Computed values

r2SCAN+SOC predicts that HfSrGeO5 in C2/c, No. 15 has a r²SCAN bandgap including SOC of 4.34 eV. r²SCAN predicts that TcSr2O4 in I4/mmm, No. 139 has an average Bader volume per Sr atom of 16.5 Å3, an average Bader volume per Tc atom of 10.0 Å3 and an average Bader volume per O atom of 13.7 Å3.